1. pectolite (NaCa2Si3O9H), electrons: HSE06 + spin-orbit coupling peak τ-scaled power factor σS²/τ at 300 K 2.9 ×10¹⁰ W/(m K² s), peak τ-scaled power factor σS²/τ at 600 K 8.0 ×10¹⁰ W/(m K² s), peak τ-scaled power factor σS²/τ at 900 K 14 ×10¹⁰ W/(m K² s)
2. IrMoNbHf (space group F-43m): r²SCAN average Bader charge of Hf 1.52 e, average Bader charge of Nb 1.08 e, average Bader charge of Mo -0.52 e, average Bader charge of Ir -2.08 e
3. MnLa2N3 (space group Immm): r²SCAN lanthanum electric field gradient (Vzz) -3.41 ×10²¹ V/m², EFG asymmetry (La) 0.05, magnitude of the La quadrupole coupling constant 17.0 MHz, frequency of the uppermost La NQR line 3.64 MHz, manganese electric field gradient (Vzz) 13.8 ×10²¹ V/m², EFG asymmetry (Mn) 0.04
4. RhYNa2O4 (space group P2/m): r2SCAN shifted to the HSE06 gap direct absorption onset at α = 1 μm⁻¹ 3.26 eV, computed absorption edge offset above Eg 0.36 eV, direct absorption onset at α = 10 μm⁻¹ 3.97 eV, absorption coefficient at 589 nm from direct transitions 0.00 per μm, photovoltaic efficiency limit of a 0.5 μm film from direct optical transitions 2.1 %
5. TaO2 (110) (P4_2/mnm) on CdS (11-20) (P6_3mc), lattice match 2: r2SCAN+rVV10 (remark: this method failed a lab check: work of separation) work of separation W_sep 0.731 J/m2
6. ZnRuBa2O6 (space group Fm-3m), [111] axis strained uniaxially by -1%: DFT-LDA (remark: not the ground state) magnetic moment per atom 0.18 μ_B/atom
7. Al4W3Nb (space group Pm): r²SCAN mass density 9.996 g/cm3, average nearest-neighbor distance 2.698 Å, unit cell dimension a 4.997 Å, b 4.514 Å, length of lattice vector c 5.567 Å, lattice angle β of the conventional cell 95.62 °
8. VNb6Tl2Cl18 (space group R-3): r2SCAN+U B/G 1.69, longitudinal sound velocity 3.62 km/s, shear sound velocity 2.08 km/s, Debye-averaged speed of sound 2.31 km/s, Debye temperature 242 K, amorphous limit of the lattice thermal conductivity 0.54 W m-1 K-1
9. NiLaP2 (space group I-4m2): r²SCAN volume per atom 18.4 Å3/atom
10. BaPb2C2O6F2 (space group R-3m): r2SCAN+rVV10 heat of formation -2.18 eV/atom
11. amorphous Al42.86N14.29O42.86, Ga_Al: HSE (remark: this method failed its lab check in oxides; a learned potential made the glass; often metastable) standard deviation of the (0/-1) trap level above EV among sites 0.44 eV
12. GaMnSe3 (space group C2/m): r2SCAN+rVV10 exfoliation energy per unit area 20.1 meV/Å^2, E_exfol/atom 48 meV per atom, ionisation energy I of the free-standing layer 6.49 eV, electron affinity of the monolayer 5.85 eV